r²SCAN gives Ca2Zn6Ge3 [P-62m] a density of 5.59 g/cc, a ΔE vs. competing phases of -9 meV per atom, a cohesive energy (E_coh) of 2.61 eV atom⁻¹ and an electronic DOS g(EF) of 0.18 per eV per atom.
r2SCAN+U+rVV10 gives InVCl3 [Imma] a density of 3.78 g/cc and a ΔE vs. competing phases of 38 meV per atom.
r2SCAN+rVV10 predicts that SiF [R-3m] has a density of 2.11 g/cc and a cohesive energy (E_coh) of 4.64 eV atom⁻¹.
r2SCAN+rVV10 predicts that YSnF7 [P21] has a density of 4.36 g/cc, a ΔE vs. competing phases of 10 meV per atom and a cohesive energy (E_coh) of 5.10 eV atom⁻¹.